Computed values

Cu1 La2 Rb1 S1 Se3 (#63) by r2SCAN+rVV10 → electrons per atom (filled shells, Rb 4p) 6.0, band centre from the valence band top (filled shells, Rb 4p) -10.56 eV, electrons per atom (filled shells, La 5d) 1.8, electrons per atom (filled shells, La 4f) 0.2, band centre from the valence band top (filled shells, La 4f) -1.43 eV, electrons per atom (filled shells, Cu 3d) 9.8